Calculated properties

formula	symmetry	method	remark	result
FeTi₃N	Cmcm, #63	r²SCAN	-	unit cell volume (20 atoms) 252.6 Å³
TmCd3	Pm-3m	GGA-PBEsol	-	unit cell volume (Z = 1) 93.13 Å³
Ca2AgAsSe	P63/mmc	HSE	-	unit cell volume (10 atoms) 244.0 Å³
V₂KRbF₈	Pmmn, #59	PBE+U	-	unit cell volume (24 atoms) 379.0 Å³
ZnCdO₂	P3m1, #156	GGA-PBEsol	-	unit cell volume 55.77 Å³; number of formula units Z 1
Ba₆N₃Br₂Cl	P3̄m1, #164	r²SCAN+rVV10	-	unit cell volume (12 atoms) 339.2 Å³
NbIO6	P21/c	r²SCAN+D4	-	unit cell volume 198.7 Å³; number of atoms in the cell 16; volume per atom 12.42 Å³
In₁₇EuSbSe₈S₉	P3m1, #156	r²SCAN+rVV10	-	unit cell volume 1144 Å³; number of formula units Z 1
NaGeTaO5	C2/c	HSE	-	unit cell volume (Z = 4) 416.0 Å³
Al₃Co₄Nb₂	P3̄m1, #164	r²SCAN	doubtful	unit cell volume (Z = 1) 120.9 Å³; volume per atom 13.43 Å³
Mg2Be2SSe3	P3m1	TM	-	unit cell volume 163.2 Å³; number of formula units Z 1
ZnK₄P₂	R3̄m, #166	SevenNet-l3i5 (machine-learned potential)	-	unit cell volume (hexagonal axes) 733.8 Å³; number of formula units Z 3